| Crystal | Symmetry | Case | Theory | Remark | Result |
|---|---|---|---|---|---|
| orthorhombic dicalcium silicide (Ca2Si) | - | - | r2SCAN, harmonic, at constant volume | - | harmonic heat capacity at 298 K by r2SCAN 70.2 J/(mol K) |
| S$_{3}$Se$_{3}$VW$_{2}$ | No. 8 | - | PBEsol+DMFT | - | electronic heat capacity coefficient γ 13.302 mJ/(mol K²) |
| Hf$_{2}$N$_{4}$NbV | No. 2 | P-1 order with 80% unlike pairs | PBEsol+DMFT | - | electronic heat capacity coefficient γ 3.344 mJ/(mol K²) |
| glassy Si$_{38}$Se$_{62}$ (at.%) | - | - | r2SCAN+rVV10 | a learned potential made the glass | vibrational entropy at 300 K 4.02 k_B per atom; zero-point energy 41.3 meV/atom |